Within r2SCAN+rVV10, Pb$_2$I$_3$Br (space group Pmn2$_1$) is found to have a total magnetic moment per formula unit of 0.00 μB.